Calculated properties

Within r2SCAN+rVV10, the (100) surface of InPb3 in Pm-3m is found to have a surface energy of 0.49 J/m².